amorphous Si53Y37Sc10 oxynitride with 15% N by DFT-HSE06 (remark: a learned potential made the glass) => calculated electronic gap counting tail states 4.834 eV
Ta<sub>16.2</sub>Si<sub>12.6</sub>La<sub>7.2</sub>O<sub>38.3</sub>N<sub>25.6</sub> glass by DFT-HSE06 (remark: a learned potential made the glass) => calculated electronic gap counting tail states 3.52 eV
Al<sub>17</sub>Ta<sub>12.6</sub>Si<sub>4.4</sub>O<sub>65.9</sub> glass by DFT-HSE06 (remark: a learned potential made the glass) => calculated electronic gap counting tail states 4.87 eV